## cubic CoAlSi (cobalt aluminum silicide) (space group F-43m)
r2SCAN, harmonic, at constant volume results
harmonic heat capacity at 298 K by r2SCAN: 65.7 J/(mol K)

## tetragonal intermetallic PdNi2Zn (space group P4/mmm)
PBEsol+DMFT results
electronic heat capacity coefficient γ: 44.20 mJ/(mol K²)

## tetragonal intermetallic ScMg4Zr2 (space group I4/mmm)
r²SCAN results
energy above hull: 15 meV/atom
cohesive energy: 3.20 eV/atom
states at Fermi level: 0.79 per eV per atom
unenhanced Sommerfeld coefficient: 13.09 mJ/(mol K²)
density: 3.37 g/cm³

## Ba2YFe3O8 (space group P4/mmm)
r2SCAN+U results
isochoric heat capacity (50 K): 45 J/(mol K)
isochoric heat capacity (100 K): 129 J/(mol K)
isochoric heat capacity (200 K): 238 J/(mol K)
isochoric heat capacity (298 K): 287 J/(mol K)
isochoric heat capacity (600 K): 330 J/(mol K)
isochoric heat capacity (1000 K): 343 J/(mol K)